Calculated properties

NiYGe3 [#65]; revPBE+D3; conventional cell volume (Z = 4) 347.8 Å³; volume per atom 17.39 Å³